DFT results

r2SCAN+rVV10 run on Pnma SrZrO₃ (001) grown on Pm3̄m NiAl (110) (remark: an idealized interface; this method failed its lab check) finished: inverse interface capacitance with frozen ions = 0.7 m²/F, added equivalent oxide thickness with frozen ions = 0.2 Å